First-principles data

Crystal  Space group  Theory  Calculated VBM–CBM gap [eV]
Sr2CuAu3Ga4  P-4m2  DFT-r2SCAN  0.00